First-principles data

Calculations on the (111) surface of L12 TiIr3 in Pm-3m with the study of adsorption in the RPA (on RPBE's orbitals and structures) yield an energy of CO on one atom less that at its best other site, in the RPA of -0.11 eV.